{"compound": "orthorhombic Nd₂InTe", "space_group": "#63", "method": "DFT (r2SCAN)", "mass per unit volume [g/cm³]": 6.99, "formation energy ΔEcp relative to the most competing phases [meV per atom]": -13, "density of states at the Fermi level [per eV per atom]": 0.50}